Within r2SCAN, YbAu₃Ga₇ (space group R-3c) is found to have a unscreened plasma energy of free electrons of 3.71 eV, a least unscreened plasma energy over polarisations of 3.01 eV, a lowest plasmon of 14.40 eV, a plasmonic quality −ε1/ε2 at 633 nm of 0.26, a sunlight absorbed by an opaque piece of 33 % and a daylight through a 10 nm film of 13 %.
Y₂CoSn₆ (space group Cmmm) was studied in r2SCAN, where its unscreened plasma energy of free electrons equals 4.05 eV, its least unscreened plasma energy over polarisations equals 2.70 eV, its lowest plasmon equals 14.27 eV, its sunlight absorbed by an opaque piece equals 43 %, its daylight through a 10 nm film equals 20 % and its width of hyperbolic range equals 0.00 eV.